- monoclinic In5GaAs2Sb4 in C2: DFT-PBEsol wavenumber of the lowest-lying optical phonon at the Brillouin zone centre (negative if imaginary) 39.23 cm⁻¹
- tetragonal Ca3BN3 in P4/mmm: DFT-r2SCAN static dielectric constant 15.7
- trigonal Ga2AlN2P in P3m1, +2% biaxial strain in the (11-20) plane, other dimensions held: DFT-HSE06 theoretical band gap 0.00 eV
- PtS2 in P63mc: r²SCAN+rVV10 and r²SCAN average energy of the polar longitudinal-optic modes 40 meV